monoclinic MnPtO4 (P2_1/c, No. 14) | r2SCAN+U | B/G 1.96 | longitudinal sound velocity v_L 6.70 km/s | shear-wave speed c_s 3.69 km/s | Debye velocity 4.12 km/s | Θ_D 569 K | minimum lattice thermal conductivity 1.7 W/m·K
monoclinic Ba4Sr3Ca4 (C2/m, No. 12) | DFT (r2SCAN) (remark: metallic, and in good metals electrons carry most of the heat) | B/G 1.56 | longitudinal sound velocity v_L 2.77 km/s | shear-wave speed c_s 1.63 km/s | Debye velocity 1.81 km/s | Θ_D 143 K | minimum lattice thermal conductivity 0.24 W/m·K
tetragonal Ti4WRh3 (P4/mmm, No. 123) | DFT (r2SCAN) (remark: metallic, and in good metals electrons carry most of the heat) | B/G 4.29 | longitudinal sound velocity v_L 5.29 km/s | shear-wave speed c_s 2.23 km/s | Debye velocity 2.52 km/s | Θ_D 305 K | minimum lattice thermal conductivity 0.89 W/m·K
triclinic (NO)(IF5)(NO3) (P-1, No. 2) | r2SCAN+rVV10 | B/G 1.89 | longitudinal sound velocity v_L 2.92 km/s | shear-wave speed c_s 1.63 km/s | Debye velocity 1.81 km/s | Θ_D 228 K | minimum lattice thermal conductivity 0.62 W/m·K
orthorhombic Cu2RhF6 (Pnnm, No. 58) | DFT (r2SCAN) | B/G 2.61 | longitudinal sound velocity v_L 3.80 km/s | shear-wave speed c_s 1.91 km/s | Debye velocity 2.15 km/s | Θ_D 273 K | minimum lattice thermal conductivity 0.78 W/m·K
orthorhombic BaTm2ZnO5 (Pnma, No. 62) | DFT (r2SCAN) | B/G 1.97 | longitudinal sound velocity v_L 5.36 km/s | shear-wave speed c_s 2.95 km/s | Debye velocity 3.29 km/s | Θ_D 413 K | minimum lattice thermal conductivity 1.1 W/m·K
tetragonal Sr2Ni4GeP3 (P4mm, No. 99) | DFT (r2SCAN) (remark: metallic, and in good metals electrons carry most of the heat) | B/G 1.70 | longitudinal sound velocity v_L 4.58 km/s | shear-wave speed c_s 2.63 km/s | Debye velocity 2.93 km/s | Θ_D 339 K | minimum lattice thermal conductivity 0.83 W/m·K
orthorhombic Y3Ru3Zn (Cmcm, No. 63) | DFT (r2SCAN) (remark: metallic, and in good metals electrons carry most of the heat) | B/G 3.43 | longitudinal sound velocity v_L 4.42 km/s | shear-wave speed c_s 2.03 km/s | Debye velocity 2.28 km/s | Θ_D 248 K | minimum lattice thermal conductivity 0.63 W/m·K
monoclinic VO2Te (C2/m, No. 12) | r2SCAN+U+rVV10 (remark: metallic, and in good metals electrons carry most of the heat) | B/G 2.29 | longitudinal sound velocity v_L 4.18 km/s | shear-wave speed c_s 2.20 km/s | Debye velocity 2.46 km/s | Θ_D 290 K | minimum lattice thermal conductivity 0.75 W/m·K
Sc5ZrAu4 (P4/mmm) | DFT (r2SCAN) (remark: metallic, and in good metals electrons carry most of the heat) | B/G 2.42 | longitudinal sound velocity v_L 4.14 km/s | shear-wave speed c_s 2.13 km/s | Debye velocity 2.39 km/s | Θ_D 261 K | minimum lattice thermal conductivity 0.63 W/m·K
tetragonal Hf4CuAu (P4/mmm, No. 123) | DFT (r2SCAN) (remark: metallic, and in good metals electrons carry most of the heat) | B/G 2.22 | longitudinal sound velocity v_L 3.92 km/s | shear-wave speed c_s 2.08 km/s | Debye velocity 2.32 km/s | Θ_D 257 K | minimum lattice thermal conductivity 0.62 W/m·K
MgIn2N2 (R-3m) | DFT (r2SCAN) | B/G 1.82 | longitudinal sound velocity v_L 5.56 km/s | shear-wave speed c_s 3.13 km/s | Debye velocity 3.48 km/s | Θ_D 425 K | minimum lattice thermal conductivity 1.1 W/m·K
orthorhombic TiCoIrPt (Pmmm, No. 47) | DFT (r2SCAN) (remark: metallic, and in good metals electrons carry most of the heat) | B/G 1.83 | longitudinal sound velocity v_L 5.30 km/s | shear-wave speed c_s 2.98 km/s | Debye velocity 3.32 km/s | Θ_D 411 K | minimum lattice thermal conductivity 1.1 W/m·K
monoclinic Cu2HgSnTe3S (Cm, No. 8) | r2SCAN+rVV10 | B/G 2.70 | longitudinal sound velocity v_L 3.58 km/s | shear-wave speed c_s 1.78 km/s | Debye velocity 2.00 km/s | Θ_D 198 K | minimum lattice thermal conductivity 0.44 W/m·K
rhombohedral Zn4InAs3 (R-3m, No. 166) | DFT (r2SCAN) (remark: metallic, and in good metals electrons carry most of the heat) | B/G 1.90 | longitudinal sound velocity v_L 3.54 km/s | shear-wave speed c_s 1.97 km/s | Debye velocity 2.19 km/s | Θ_D 236 K | minimum lattice thermal conductivity 0.54 W/m·K
Mg3TiAu4 (Pmmm) | DFT (r2SCAN) (remark: metallic, and in good metals electrons carry most of the heat) | B/G 2.70 | longitudinal sound velocity v_L 3.76 km/s | shear-wave speed c_s 1.87 km/s | Debye velocity 2.10 km/s | Θ_D 241 K | minimum lattice thermal conductivity 0.62 W/m·K